Computed values

With PBEsol, we obtain for MgLa4Ag2Zn (space group R-3m, #166) (+1% uniaxial strain along [0001]) an atomic volume of 27.0 Å³ per atom.

With HSE06, we obtain for Cu6TiNbSe8 (space group P-42m, #111) a magnitude of the largest Cu magnetic moment within atomic spheres of 0.14 μ_B.

Calculations on TaNb3 (space group Cmcm) with HSE06 yield a near-Fermi-level density of states (DOS, window half-width ≈ 0.2 eV) of 1.101 states/eV per atom.

Calculations on electrons in the conduction band of rhombohedral LiNbO3 (space group R3c, #161) with HSE06 + spin-orbit coupling yield a maximum S²σ/τ at 300 K of 43 ×10¹⁰ W/(m K² s), a maximum S²σ/τ at 600 K of 73 ×10¹⁰ W/(m K² s) and a maximum S²σ/τ at 900 K of 81 ×10¹⁰ W/(m K² s).

Calculations on Ba2MnCl6 (space group P21/c) with r2SCAN+U+rVV10 yield a CBM effective mass of 2.70 mₑ.

Calculations on Co3SnO8 (space group P63mc) with r2SCAN+U yield an effective mass of electrons in the (001) plane of 5.0 mₑ.

Calculations on Ca4SbAsO (space group I4mm, #107) (at 300 K) with r2SCAN yield a median mean free path Λ of thermal energy carriers of 32 nm, a median group velocity of heat-carrying phonons of 2.9 km s⁻¹ and a median phonon lifetime (heat-carrying modes) of 10 ps.

With r2SCAN, we obtain for UPtIn (space group P-62m, #189) a Bader volume averaged over U sites of 21.8 Å^3, a Bader volume averaged over Pt sites of 25.3 Å^3 and a Bader volume averaged over In sites of 19.7 Å^3.